{"formula": "CsV(SO4)2", "sg": "P-3", "case": "T = 600 K", "xc": "r²SCAN+U", "cubic forces at classical thermal displacements percent of harmonic": 19}
{"formula": "Nd3Si2O8Cl", "sg": "Pnma", "case": "T = 300 K", "xc": "DFT (r2SCAN)", "cubic forces at classical thermal displacements percent of harmonic": 14, "four phonon percent of heat carrying phonons scattering": 4, "tunnelling percent of conductivity": 8}